We ran r2SCAN+rVV10 on NbIr (101) (P4/mmm) on TiRe (110) (Pm-3m) and found that its work of separation is 5.48 J/m2, its shortest interfacial contact distance is 2.62 Å and its contact potential difference Φ(NbIr) − Φ(TiRe) is -0.52 eV.

When BiI3 (01-12) (R-3) on BaSrTi2O6 (110) (I4mm) [perovskite (100)] is calculated with r2SCAN+rVV10, the work of separation is 0.624 J/m2, the shortest interfacial contact distance is 2.37 Å and the interface dipole barrier is 1.06 eV.

We ran r2SCAN+rVV10 on MgCl2 (0001) (P-3m1) on In6WO12 (0001) (R-3) and found that its work of separation is 0.285 J/m2, its shortest interfacial contact distance is 3.10 Å and its interface dipole barrier is -0.369 eV.

We ran r2SCAN+rVV10 on NbAs2 (20-1) (C2/m) on Ga7Te10 (01-12) (R32) (remark: this method failed a lab check: work of separation) and found that its work of separation is 0.862 J/m2.

We ran r2SCAN+rVV10 on SrTe (100) (Fm-3m) on ThNiSn (100) (F-43m) and found that its work of separation is 1.35 J/m2, its shortest interfacial contact distance is 2.88 Å and its interface dipole barrier is -0.93 eV.

We ran r2SCAN+rVV10 on Nb4N5 (001) (I4/m) on Cu (111) (Fm-3m), fit 2 and found that its work of separation is 1.82 J/m2, its shortest interfacial contact distance is 2.05 Å and its contact potential difference Φ(Nb4N5) − Φ(Cu) is -1.83 eV.

We ran r2SCAN+rVV10 on two-layer NbPdTe5 (remark: this method failed a lab check: work of separation) and found that its work of separation is 0.328 J/m2.

We ran r2SCAN+rVV10 on I4/mcm BaTe2(112) on R-3m B(11-20) and found that its work of separation is 1.50 J/m2, its shortest interfacial contact distance is 2.22 Å and its interface dipole barrier is -0.66 eV.

We ran r2SCAN+rVV10 on ZrSi (001) (Cmcm) on Sc4C3 (110) (I-43d), fit 2 (remark: this method failed a lab check: work of separation) and found that its work of separation is 2.46 J/m2.

When ScB2 (11-20) (P6/mmm) on SrMoO4 (001) (I4_1/a) is calculated with r2SCAN+rVV10 (remark: this method failed a lab check: work of separation), the work of separation is 1.68 J/m2.

We ran r2SCAN+rVV10 on SrCN2 (01-12) (R-3m) on CaSnO3 (10-14) (R-3) and found that its work of separation is 1.16 J/m2, its shortest interfacial contact distance is 2.31 Å and its interface dipole barrier is -1.22 eV.

When Ag (100) (Fm-3m) on KMgF3 (100) (Pm-3m) is calculated with r2SCAN+rVV10 (remark: this method failed a lab check: work of separation), the work of separation is 0.545 J/m2.

When B6As (0001) (R-3m) on CaCrO4 (110) (I4_1/amd) is calculated with r2SCAN+rVV10, the work of separation is 2.46 J/m2, the shortest interfacial contact distance is 1.41 Å and the interface dipole barrier is 0.0700 eV.

We ran r2SCAN+rVV10 on TiN (100) (Fm-3m) on ZrB12 (110) (Fm-3m) and found that its work of separation is 2.37 J/m2, its shortest interfacial contact distance is 1.62 Å and its contact potential difference Φ(TiN) − Φ(ZrB12) is -1.41 eV.

We ran r2SCAN+rVV10 on Al2O3 (0001) (R-3c) on GeTe (111) (Fm-3m) and found that its work of separation is 0.568 J/m2, its shortest interfacial contact distance is 2.05 Å and its interface dipole barrier is -0.0368 eV.

When MoS2 (0001) (P6_3/mmc) on KrF2 (112) (I4/mmm) is calculated with r2SCAN+rVV10, the work of separation is 0.173 J/m2, the shortest interfacial contact distance is 2.96 Å and the interface dipole barrier is -0.626 eV.

When SrF2 (111) (Fm-3m) on MoO3 (100) (Pnma) is calculated with r2SCAN+rVV10, the work of separation is 0.282 J/m2, the shortest interfacial contact distance is 2.78 Å and the interface dipole barrier is 0.0701 eV.

When Pt (111) (Fm-3m) on Cu (110) (Fm-3m), fit 4 is calculated with r2SCAN+rVV10, the work of separation is 4.10 J/m2, the shortest interfacial contact distance is 2.46 Å and the contact potential difference Φ(Pt) − Φ(Cu) is 1.19 eV.

We ran r2SCAN+rVV10 on P-1 HfZrO4(001) [baddeleyite (001)] on P3121 AlPO4(10-10) and found that its work of separation is 1.23 J/m2, its shortest interfacial contact distance is 1.71 Å and its interface dipole barrier is 0.87 eV.

When BaSnF6 (11-20) (R-3) on BaGeF6 (11-20) (R-3m) is calculated with r2SCAN+rVV10, the work of separation is 0.788 J/m2, the shortest interfacial contact distance is 2.70 Å and the interface dipole barrier is 0.275 eV.

We ran r2SCAN+rVV10 on GeO2 (10-10) (P3_121) on WSe2 (0001) (P6_3/mmc) and found that its work of separation is 0.26 J/m2, its shortest interfacial contact distance is 3.06 Å and its interface dipole barrier is 0.31 eV.

We ran r2SCAN+rVV10 on AuZn (110) (Pm-3m) on Zr2Ni (211) (I4/mcm) and found that its work of separation is 3.44 J/m2, its shortest interfacial contact distance is 2.42 Å and its contact potential difference Φ(AuZn) − Φ(Zr2Ni) is 0.87 eV.

When ScAlN2 (010) (Pmc2_1) [wurtzite (10-10)] on Sr2Ta2O7 (010) (Cmcm), fit 2 is calculated with r2SCAN+rVV10, the work of separation is 1.36 J/m2, the shortest interfacial contact distance is 2.21 Å and the interface dipole barrier is 0.463 eV.

When Pt(001) on ZnAl2O4(001) (spinel structure) is calculated with r2SCAN+rVV10 (remark: this method failed a lab check: a work of adhesion's change between two substrates), the work of separation is 1.42 J/m2, the metal–substrate work of adhesion Wa (not exceeding 2σ_metal) is 1.42 J/m2 and the wetting angle is 116 deg.